With r²SCAN, we obtain for Sr4OF6 (space group #137) (at 300 K) a phonon frequency below which 50% of the heat is carried of 53 cm⁻¹ and a phonon frequency below which 90% of the heat is carried of 129 cm⁻¹.